Task: estimate the SCAN+rVV10 result for orthorhombic CuO2F [C222_1].
Answer: unit cell volume 161.4 Å³ and number of atoms in the cell 16

Task: estimate the revTPSS result for rock-salt yttrium monosulfide.
Answer: unit cell volume 167.7 Å³, number of formula units Z 4 and volume per atom 20.96 Å³

Task: estimate the PBEsol result for Li [Fm-3m].
Answer: unit cell volume (4 atoms) 80.94 Å³ and volume per atom 20.23 Å³

Q: What does optB88-vdW give for trigonal Sn3S2Se4 [P-3m1]?
A: The volume of the unit cell is 231.1 Å³, the number of atoms in the cell is 9 and the volume per atom is 25.68 Å³.

Q: What does r²SCAN+rVV10 give for PbSnO3 [R-3]?
A: The cell volume V (hexagonal axes) is 491.7 Å³, the number of formula units Z is 6 and the volume per atom is 16.39 Å³.

Task: estimate the MACE-MPA-0 (machine-learned potential) result for monoclinic Pt4In5Hf [C2/m].
Answer: unit cell volume 413.6 Å³ and number of formula units Z 2

Task: estimate the BLYP result for BBr3 [P63/m] (remark: doubtful: it relaxed to a cell whose proportions differ from the given one's by over 8%).
Answer: unit cell volume (8 atoms) 321.4 Å³

Q: What does PBE give for cubic CrKRb2F6 [Fm-3m]?
A: The unit cell volume (40 atoms) is 721.4 Å³.

Q: What does SevenNet-0 (machine-learned potential) give for hexagonal Mg3BaSe4 [P6_3/mmc]?
A: The unit cell volume (16 atoms) is 390.6 Å³ and the volume per atom is 24.41 Å³.

Task: estimate the r²SCAN+rVV10 result for hexagonal HgRb3F5 [P6_3/mcm].
Answer: volume of the unit cell (Z = 2) 340.9 Å³

Q: What does r²SCAN give for orthorhombic Er2EuS4 [Pnma]?
A: The unit cell volume is 658.6 Å³ and the number of formula units Z is 4.

Task: estimate the PBE+U result for rhombohedral Mn5Sr4BaO15 [R-3m].
Answer: cell volume (hexagonal axes) 891.8 Å³ and number of atoms in the cell 75

Task: estimate the r²SCAN result for monoclinic Pd3LaBa4O12 [C2/m].
Answer: volume of the conventional unit cell (Z = 2) 615.6 Å³ and volume per atom 15.39 Å³

Q: What does r²SCAN+SOC give for tetragonal ScY2ZnC [P4/mmm]?
A: The cell volume is 107.5 Å³ and the number of atoms in the cell is 5.

Q: What does r²SCAN give for orthorhombic lead tetraborate (PbB4O7) [Pmn2_1]?
A: The unit-cell volume is 205.9 Å³, the number of atoms in the cell is 24 and the volume per atom is 8.580 Å³.

Task: estimate the r²SCAN+rVV10 result for Cs4AgCdSnSb [Cm].
Answer: volume of the unit cell (Z = 2) 683.2 Å³